Computed values

crystal	method	work of separation W_sep [J m-2]	shortest nearest-neighbor distance across the interface [Å]	dipole potential step across the interface [eV]
R-3m CaCN2(11-20) on P63/mmc MoSe2(0001), fit 2	r²SCAN+rVV10	0.347	3.15	-0.259